With LDA, we obtain for tetragonal CsMgSb [P4/nmm] a unit cell volume of 201.7 Å³, a number of formula units Z of 2 and a volume per atom of 33.62 Å³.